Calculations on a ZrSeS/Mo₀.₇₅W₀.₂₅S₂ van der Waals heterostructure with r2SCAN+rVV10 yield an interface binding energy of 15.76 meV/Å², an interlayer spacing of 3.313 Å and a potential step due to the interface dipole of 0.048 eV. Calculations on a molybdenum sulfide selenide/hafnium disulfide van der Waals heterostructure with r2SCAN+rVV10 yield an interface binding energy of 15.54 meV/Å², an interlayer spacing of 3.333 Å and a potential step due to the interface dipole of 0.003 eV. With r2SCAN+rVV10, we obtain for WSe2 on ZrS3 an interface binding energy of 17.3 meV/Å², an interlayer spacing of 3.47 Å and a potential step due to the interface dipole of -0.0108 eV. With r2SCAN+rVV10, we obtain for a germanium monosulfide/tin diselenide van der Waals heterostructure an interface binding energy of 16.3 meV/Å², an interlayer spacing of 3.29 Å and a potential step due to the interface dipole of -0.123 eV. With r2SCAN+rVV10, we obtain for a Sb₂Te₂Se/platinum disulfide van der Waals heterostructure an interface binding energy of 15.54 meV/Å², an interlayer spacing of 3.419 Å and a potential step due to the interface dipole of -0.237 eV.